DFT results

The (101) surface of Li2ZnBr4 (space group Pnma) was studied in r2SCAN+rVV10, where its surface energy per unit area equals 0.3 J m⁻².
Within DFT-PBEsol, the (111) surface of LaO (space group Fm-3m) is found to have a surface energy per unit area of 1.3 J m⁻².
Within DFT-r2SCAN, a (10-1)-oriented Ba2P6O17 surface (space group P21) (O (out of BaO) termination above a half layer of O, a half layer of O, P, O, Ba (out of BaO) and O) is found to have a surface energy per unit area of 0.7 J m⁻².
Within DFT-HSE06, the (100) surface of Ta5Co (space group C2/m) (4.8 Å film) (remark: doubtful: it includes the strain energy of another functional's geometry) is found to have a surface energy per unit area of 2.7 J m⁻².